Computed values

MS-B86bl run on trigonal Mn1 Te4 Ti1 [P-3m1, trigonal], under 0.5 GPa pressure finished: D(E) averaged from about 0.2 eV below to about 0.2 eV above E_F = 0.504 states/eV per atom, spin polarization near the Fermi level = 43.36 %, largest local spin magnetic moment μ_spin = 3.348 μB
HSE06+D3 run on monoclinic C1 F6 O1 [P2_1, monoclinic] finished: magnetic moment = 0.0 Bohr magnetons per atom
r2SCAN with spin–orbit coupling run on Rh2S3 [Pbcn], holes (remark: The undoped crystal's own electrons and holes change the coefficient by 10 μV/K or more up to 10¹⁹ per cm³ at 600 K and up to 10²⁰ at 900 K, and the second set's often at heavier doping and lower temperature too. Those values hang on the gap, and on giving electrons and holes the same relaxation time. r2SCAN usually makes a gap too narrow) finished: max. power factor/τ (Seebeck magnitude ≥ 100 μV/K, T = 300 K) = 3.7 ×10¹⁰ W/(m K² s)
r2SCAN+rVV10 run on monoclinic Hf1 O6 Rb2 Sb2 [C2/m, monoclinic] finished: effective mass of electrons along the crystallographic b axis = 0.93 m0, electron effective mass along a direction 21° from [001] = 1.1 m0, electron m* at 13° relative to [101] = 1.6 m0
DFT-HSE06 run on ZrCo3B [Pm-3m] finished: volume = 11 Å³/atom
DFT-r2SCAN run on tetragonal Ga1 Ge1 Zr4 [I422, tetragonal] finished: Re(ε) at 633 nm = 3.1, imaginary part of the relative permittivity at 633 nm = 17
r2SCAN+U run on monoclinic Mo2 O8 Ta1 [Cm, monoclinic] finished: m* of holes at 8° from the a-axis = 2.0 m0, m_h* (∥ b) = 3.3 m0, m_h* (8° from c*) = 7.4 m0
DFT-r2SCAN run on tetragonal Co2 In1 Ni3 [P4mm, tetragonal] finished: magnetic moment = 0.8 Bohr magnetons per atom